1. KPdSb<sub>2</sub> [#160]: r2SCAN+rVV10 interband contribution to ε<sub>2</sub> at 0.5 eV 16, interband contribution to ε<sub>2</sub> at 0.75 eV 11, interband contribution to ε<sub>2</sub> at 1 eV 8.8, interband contribution to ε<sub>2</sub> at 1.25 eV 13, interband contribution to ε<sub>2</sub> at 1.5 eV 15, interband contribution to ε<sub>2</sub> at 2 eV 15
2. LaY<sub>5</sub>Ag<sub>6</sub> [#65]: r2SCAN meta-GGA position of the reflectivity dip 510 nm, reflectivity at the dip wavelength 35 %
3. K<sub>2</sub>PbI<sub>4</sub> [#65]: r2SCAN shifted to the HSE06 gap + spin-orbit coupling n<sub>a</sub>(589 nm) 2.08, refractive index along the b axis at 589 nm 2.12, n (E ∥ c, λ = 589 nm) 2.19
4. hexagonal CdSe(10-10)/tetragonal Ba<sub>2</sub>ZrO<sub>4</sub>(001) heterojunction: r2SCAN+rVV10 with HSE06 band edges valence band discontinuity ΔE<sub>v</sub> (positive if higher in CdSe) 1.19 eV, conduction band discontinuity ΔE<sub>c</sub> (positive if higher in CdSe) -1.96 eV
5. Mg3In4Ga [I4/mmm]: r2SCAN meta-GGA K<sub>0</sub> 47 GPa
6. TaMoN [#129], Ta 4f core electrons, reference: tantalum, in space group 229: r2SCAN meta-GGA binding energy with respect to E<sub>F</sub> 23.85 eV, shift in binding energy 2.25 eV, core-level shift excluding final-state screening 2.11 eV, screening contribution to ΔE<sub>B</sub> 0.14 eV
7. La<sub>2</sub>Ir<sub>3</sub>PtGe<sub>4</sub> [#115]: r2SCAN meta-GGA atomic volume 18.9 Å³/atom
8. CoPd<sub>2</sub>Cu [#123]: r2SCAN meta-GGA net magnetization 0.64 μ_B/atom